Q: What does SevenNet-l3i5 (machine-learned potential) give for GeSb2Se2Te2 [R-3m]?
A: The lowest optical-branch frequency at the BZ center (negative for an imaginary mode) is -60.06 cm⁻¹.

Task: estimate the r2SCAN result for BaHfSe$_{3}$ [P$\bar{1}$].
Answer: lowest optical-branch frequency at the BZ center (negative for an imaginary mode) 24.35 cm⁻¹

Q: What does PBEsol give for HfFe$_{4}$Pd [F$\bar{4}$3m] (+6.75% shear strain between [110] and [001])?
A: The lowest optical-branch frequency at the BZ center (negative for an imaginary mode) is 126.2 cm⁻¹.

Task: estimate the PET-MAD-S 1.6 (machine-learned potential) result for MgZn$_{3}$TeSe$_{3}$ [Pm] (on the lattice of CdZn3TeSe3).
Answer: lowest optical-branch frequency at the BZ center (negative for an imaginary mode) 54.71 cm⁻¹

Task: estimate the HSE06 result for VMoSi$_{4}$C$_{6}$ [P3m1].
Answer: lowest optical-branch frequency at the BZ center (negative for an imaginary mode) 87.56 cm⁻¹

Q: What does HSE06 give for Au$_{3}$Zn [I4/mmm]?
A: The lowest optical-branch frequency at the BZ center (negative for an imaginary mode) is 58.27 cm⁻¹.

Task: estimate the r2SCAN result for K$_{2}$NaAuF$_{6}$ [Fm$\bar{3}$m] (remark: doubtful: a missing or small moment may come from starting with too little spin, or none).
Answer: lowest optical-branch frequency at the BZ center (negative for an imaginary mode) -261.9 cm⁻¹

Q: What does GFN1-xTB (tight binding) give for Bi$_{2}$Te$_{5}$ [C2/m]?
A: The lowest optical-branch frequency at the BZ center (negative for an imaginary mode) is 25.88 cm⁻¹.

Q: What does r2SCAN give for In$_{3}$Ga$_{2}$P$_{5}$ [Imm2]?
A: The lowest optical-branch frequency at the BZ center (negative for an imaginary mode) is 62.25 cm⁻¹, the directionally averaged lattice thermal conductivity κ$_{L}$ at room temperature is 38.19 W/(m K) and the Tr(κ$_{L}$)/3 at room temperature with zero isotopic mass variance is 39.04 W/(m K).

Task: estimate the PBEsol result for Hg$_{4}$S$_{2}$SeTe [Amm2].
Answer: lowest optical-branch frequency at the BZ center (negative for an imaginary mode) 14.00 cm⁻¹

Task: estimate the MACE-MPA-0 (machine-learned potential) result for Mo$_{6}$RuCu [Pm$\bar{3}$].
Answer: lowest optical-branch frequency at the BZ center (negative for an imaginary mode) 72.20 cm⁻¹

Q: What does HSE06 give for SrAuAs [P$\bar{6}$m2] (on the lattice of SrAuP)?
A: The lowest optical-branch frequency at the BZ center (negative for an imaginary mode) is 56.07 cm⁻¹.

Q: What does HSE06 give for tetragonal rutile SnO$_{2}$ (+1.5% biaxial strain in the (100) plane)?
A: The lowest optical-branch frequency at the BZ center (negative for an imaginary mode) is 139.1 cm⁻¹.

Task: estimate the PET-OMat-S (machine-learned potential) result for Co$_{2}$Si [Fm$\bar{3}$m] (+2% biaxial strain in the (001) plane).
Answer: lowest optical-branch frequency at the BZ center (negative for an imaginary mode) 217.7 cm⁻¹

Q: What does r2SCAN give for Au$_{6}$LiAg [Cmmm] (-0.75% uniaxial strain along [010])?
A: The lowest optical-branch frequency at the BZ center (negative for an imaginary mode) is 51.47 cm⁻¹.

Task: estimate the HSE06 result for Ba$_{3}$BeN$_{2}$O [P4/mmm].
Answer: lowest optical-branch frequency at the BZ center (negative for an imaginary mode) 44.78 cm⁻¹